Computed values

[r2SCAN+rVV10] C2H4BrN3 (P21/c): energy of formation = -0.2 eV/atom
[r2SCAN meta-GGA] Ni6RhGa (C2/m): states at the Fermi level = 1.03 per eV per atom
[r2SCAN+rVV10] C36H16N4O2 (P-1): field gradient Vzz (O) = -15.9 ×10²¹ V/m², field gradient's asymmetry (O) = 0.01, quadrupole coupling size (O) = 9.83 MHz, highest NQR line (O) = 2.95 MHz
[r2SCAN meta-GGA] YNiGe (Pnma): electron phonon coupling lambda = 0.43, three lowest branches share of lambda = 16 %, superconducting temperature = 0.48 K, superconducting temperature anisotropic = 0.54 K, superconducting temperature by McMillan's formula = 0.54 K, superconducting temperature by Allen and Dynes formula = 0.55 K
[r2SCAN+rVV10] AlP3N3HBr4Cl6 (P-1): elastic constant (C24) = -1.4 GPa, elastic constant (C25) = 0.3 GPa, elastic constant (C26) = -0.4 GPa, elastic constant (C34) = -0.3 GPa, elastic constant (C35) = -2.4 GPa, elastic constant (C36) = 1.6 GPa
[r2SCAN shifted to the HSE06 gap] BaCa2ZnS4 (Cmcm): onset of direct absorption at 1 per μm = 3.66 eV, computed onset above band gap = 0.62 eV, onset of direct absorption at 10 per μm = 4.52 eV, direct absorption at 589 nm = 0.00 per μm, efficiency of an ideal solar cell 0.5 μm thick by direct absorption = 0.8 %
[BLYP] wolframite InTaO4: bulk modulus = 158 GPa; vs lab value: bulk modulus 179 GPa (wolframite)
[rMS-RPBEl] MgPdGa (I4mm), (100) surface, 8.1 Å film: work function = 3.7 eV
[r2SCAN meta-GGA] ordered Mg0.5Hg0.5SnAs2 (I-4): energy of formation = -0.2 eV/atom
[r2SCAN+rVV10] Ca2FeRuB2 (P-4m2): bulk modulus = 45 GPa
[r2SCAN meta-GGA] ScCrRu2C (P4/mmm): quadrupole coupling size (Cr) = 31.2 MHz, highest NQR line (Cr) = 15.6 MHz, field gradient Vzz (Ru) = 6.70 ×10²¹ V/m², field gradient's asymmetry (Ru) = 0.86, quadrupole coupling size (Ru) = 74.6 MHz, highest NQR line (Ru) = 20.2 MHz
[HSE06 hybrid DFT] Pb2O3 (P21/c), (100) surface, ending in Pb over O and O, from the bulk band edges: surface electron affinity = 4.0 eV
[r2SCAN+rVV10] FeBSe3 (C2/m): volume = 18 Å³/atom
[r2SCAN meta-GGA] BiFeSe (Pbca): log moment slope with log volume = 0.72, hydrostatic bulk modulus = 58.7 GPa
[r2SCAN meta-GGA] ErPdAs (Pnma), isolated Mn solute atom (remark: it replaces Er; with a chemical potential of -3.15 eV for the replaced atom): heat of solution from its element = -0.24 eV
[SevenNet-0 (machine-learned potential)] EuIrAl4Si2 (P4/mmm), zirconium replacing europium (Zr_Eu), 1 in 4: substitution energy = 1.1 eV
[DFT (PBEsol)] MoTc2Si (P4/mmm): volume = 14 Å³/atom
[r2SCAN+rVV10] K2GaSb2 (Pnma), 121Sb Mössbauer spectrum: mean isomer shift against InSb = -0.06 mm/s
[r2SCAN meta-GGA] HfAu2Zn8 (Immm): field gradient Vzz (Hf) = -11.4 ×10²¹ V/m², quadrupole coupling size (Hf) = 932 MHz, highest NQR line (Hf) = 191 MHz
[r2SCAN+rVV10] BaWO4(001) (I41/a)/BaSnO3(100) (Pm-3m) interface: work of separation = 1.41 J/m², shortest distance across = 2.07 Å, interface dipole = -0.00681 eV
[N12-SX] CuAlS2 (P-4m2): computed smallest direct gap = 2.941 eV; vs lab value: CuAlS2 (I-42d): band gap 3.4 eV
[DFT (PBEsol)] Ru2CuPtO8 (Immm): lowest optical phonon at the zone centre (negative if imaginary) = 63.89 cm⁻¹
[r2SCAN meta-GGA] Y5Mo2C7 (Cmmm): mean interband ε2 from 800 to 2500 nm = 17
[r2SCAN meta-GGA] Na3BP2 (P21/c): elastic constant (C11) = 39.1 GPa, elastic constant (C12) = 25.5 GPa, elastic constant (C13) = 18.2 GPa, elastic constant (C22) = 36.5 GPa, elastic constant (C23) = 13.6 GPa, elastic constant (C33) = 46.5 GPa
[r2SCAN meta-GGA] Ag2BiF6 (Pmn21) (remark: may be too low, without LO-TO splitting): highest phonon frequency = 433 cm-1
[HSE06 hybrid DFT] SrMgSbF (P4/nmm), F on Sb's site: transition level above valence band (+2/+1) = 0.78 eV, transition level below conduction band (+2/+1) = 0.91 eV, transition level above valence band (+1/0) = 0.91 eV, transition level below conduction band (+1/0) = 0.77 eV
[r2SCAN meta-GGA] MgCd2O3 (P-3m1): rms displacement along one axis at 298 K (Mg) = 0.077 Å, rms displacement along one axis at 298 K (Cd) = 0.072 Å, rms displacement along one axis at 298 K (O) = 0.080 Å
[r2SCAN meta-GGA] KYO2 (R-3m), at 600 K: cubic forces at classical thermal displacements percent of harmonic = 25, four phonon percent of heat carrying phonons scattering = 15, tunnelling percent of conductivity = 6
[r2SCAN + spin-orbit coupling] Bi7Ta3O18 (C2/m), hole-type charge carriers: Seebeck coefficient at 600 K (doping 1e+18 per cm³) = 669 μV/K, Seebeck coefficient at 600 K (doping 1e+19 per cm³) = 470 μV/K, Seebeck coefficient at 600 K (doping 1e+20 per cm³) = 272 μV/K, Seebeck coefficient at 600 K (doping 1e+21 per cm³) = 82 μV/K
[DFT (PBEsol)] CaCu4As2 (R-3m), +2.25% shear strain between [0001] and [1-100]: lowest optical phonon at the zone centre (negative if imaginary) = 67.53 cm⁻¹
[r2SCAN meta-GGA] Ni2RhPd (Pmmm): plasma frequency = 6.33 eV, rms Fermi velocity = 4.64 ×10⁵ m/s, resistivity times mean free path = 6.73 ×10⁻¹⁶ Ω m², lowest plasma frequency = 5.75 eV, highest plasma frequency = 6.87 eV, resistivity times mean free path along best axis = 5.26 ×10⁻¹⁶ Ω m²
[r2SCAN+rVV10] C5H6Br2S5 (P-1): distance to the next valence band = 0.22 eV